| formula | symmetry | functional | result |
|---|---|---|---|
| LiIrO2 | P-3m1, trigonal | PBEsol | cell volume V (Z = 1) 41.36 Å³; volume per atom 10.34 Å³ |
| AuBiZr2O6 | P4/mmm | SevenNet-0 (machine-learned potential) | cell volume V 142.7 Å³; number of atoms in the cell 10 |
| AgPbSBr | P4/nmm, tetragonal | rVV10 | cell volume V (Z = 2) 278.7 Å³ |
| Pd3Ni5 | Cmmm, orthorhombic | r²SCAN | cell volume V (Z = 2) 197.9 Å³ |
| AlB2-type ThNi2 | - | r²SCAN | cell volume V 54.33 Å³; number of atoms in the cell 3; volume per atom 18.11 Å³ |
| WCrN2 | P3m1 | PBE | cell volume V (4 atoms) 44.98 Å³ |
| BeSiAsP | I212121, orthorhombic | r²SCAN | cell volume V 284.6 Å³; number of formula units Z 4; volume per atom 17.79 Å³ |
| SrRu2C2 | I4/mmm, tetragonal | PBE | cell volume V (Z = 2) 154.8 Å³ |
| PbSnI3 | P-3m1, trigonal | r2SCAN+rVV10 | cell volume V (Z = 2) 435.9 Å³ |
| SbB3N4 | P-43m | PET-OMAD-S (machine-learned potential) | cell volume V 66.77 Å³; number of atoms in the cell 8 |
| Y3GaO6 | Cmc21, orthorhombic | SevenNet-l3i5 (machine-learned potential) | cell volume V (40 atoms) 546.6 Å³ |
| Pb5MgSeTe5 | P3m1 | GFN1-xTB (tight binding) | cell volume V (12 atoms) 339.6 Å³ |
| Li2ZnSnTe4 | Pc, monoclinic | r2SCAN+rVV10 | cell volume V 496.5 Å³; number of atoms in the cell 16 |
| Ca2Y4SO7 | R3m, rhombohedral | r²SCAN | cell volume V (hexagonal axes, Z = 3) 702.9 Å³ |
| B10N8AsP | C222, orthorhombic | PBEsol | cell volume V 280.2 Å³; number of formula units Z 2 |
| Au2InGa | C2/m, monoclinic | r²SCAN | cell volume V (8 atoms) 166.9 Å³ |
| Ba3Ge7S17 | P1, triclinic | HSEsol | cell volume V (Z = 1) 668.0 Å³ |
| BaHgO2 | R-3m, rhombohedral | r²SCAN | cell volume V (hexagonal axes) 286.2 Å³; number of formula units Z 3 |
| PbGe3Si2N8 | C2, monoclinic | PBEsol | cell volume V (Z = 2) 323.6 Å³; volume per atom 11.56 Å³ |
| AuPdSn2 | P-3m1, trigonal | PET-OMat-S (machine-learned potential) | cell volume V 88.62 Å³; number of atoms in the cell 4 |
| fcc titanium | - | r²SCAN | cell volume V 69.40 Å³; number of atoms in the cell 4 |
| thallium carbodiimide (Tl2CN2) | C2/m, monoclinic | r2SCAN+rVV10 | cell volume V (Z = 2) 199.1 Å³ |
| Mg2Ge3ZnO6 | Pm, monoclinic | rev-vdW-DF2 | cell volume V (Z = 1) 160.8 Å³; volume per atom 13.40 Å³ |
| Sc2AlO | P63/mmc, hexagonal | optB86b-vdW | cell volume V (Z = 2) 124.6 Å³ |